Computed values

When rock salt TbN is calculated with BLYP, the conventional cell volume is 125.2 Å³ and the number of atoms in the cell is 8. We ran r2SCAN+rVV10 on As2Se5 (Fdd2) and found that its conventional cell volume (Z = 8) is 1714 Å³. We ran hybrid DFT (HSE06) on Pb5SnSe4S2 (P2/m) and found that its conventional cell volume is 337.0 Å³ and its number of atoms in the cell is 12. When Mg2MoO5 (Cmcm) is calculated with DFT (PBEsol), the conventional cell volume is 380.1 Å³ and the number of atoms in the cell is 32. We ran DFT (PBEsol) on Cd4Se2STe (Cmmm) and found that its conventional cell volume is 364.5 Å³ and its number of formula units Z is 2. When Y6AsP4Bi (C2/m) is calculated with PET-OMAD-S (machine-learned potential), the conventional cell volume (24 atoms) is 567.0 Å³ and the volume per atom is 23.62 Å³. When Mn2AlSb (P2_1) is calculated with DFT (PBE), the conventional cell volume (Z = 2) is 121.9 Å³. We ran DFT (PBEsol) on La3ScO6 (R3) and found that its conventional cell volume (hexagonal axes, 30 atoms) is 460.6 Å³. We ran rVV10 on ordered W0.25Mo0.75O3 (Pm) and found that its conventional cell volume (16 atoms) is 206.3 Å³. We ran PET-OMat-S (machine-learned potential) on BaPbSe2 (P4/mmm) and found that its conventional cell volume (4 atoms) is 135.3 Å³. When Hf3VCo4 (P4/mmm) is calculated with N12, the conventional cell volume is 114.2 Å³ and the number of atoms in the cell is 8. We ran optB88-vdW on calcite (CaCO3) and found that its conventional cell volume (hexagonal axes, 30 atoms) is 368.1 Å³ and its volume per atom is 12.27 Å³. We ran r2SCAN+rVV10 on CsNbO3 (I4/mmm) and found that its conventional cell volume is 781.6 Å³, its number of atoms in the cell is 40 and its volume per atom is 19.54 Å³. We ran DFT (PBEsol) on BaCaIn2Bi4 (Imma) and found that its conventional cell volume is 979.5 Å³ and its number of formula units Z is 4. When Cu2CdGeTe2Se2 (C2) is calculated with r2SCAN+rVV10, the conventional cell volume is 405.9 Å³ and the number of formula units Z is 2. We ran DFT-LDA on GeBi2Ga2Te7 (P3m1) and found that its conventional cell volume (12 atoms) is 333.6 Å³ and its volume per atom is 27.80 Å³. We ran PBE+U on Mg3MnCr8O16 (Cm) and found that its conventional cell volume is 614.3 Å³ and its number of formula units Z is 2. We ran r2SCAN+rVV10 on Hf2RhCu3Al2 (P3m1) and found that its conventional cell volume is 122.0 Å³ and its number of formula units Z is 1. When β-MoGe2 (I4/mmm) is calculated with DFT (PBEsol), the conventional cell volume is 88.99 Å³ and the number of atoms in the cell is 6. When TiTa2W (C2) is calculated with SevenNet-l3i5 (machine-learned potential), the conventional cell volume is 138.7 Å³ and the number of atoms in the cell is 8. When Ta3O7F (P2/c) is calculated with r2SCAN+rVV10, the conventional cell volume is 263.8 Å³ and the number of formula units Z is 2. When SnGeSSe (P2_1/m) is calculated with r2SCAN+rVV10, the conventional cell volume is 194.2 Å³ and the number of formula units Z is 2. We ran N12 on MgHg2Se3 (Cm) and found that its conventional cell volume is 677.1 Å³ and its number of atoms in the cell is 24. When beta-WB (Cmcm) is calculated with PET-MAD-S 1.6 (machine-learned potential), the conventional cell volume (8 atoms) is 82.79 Å³.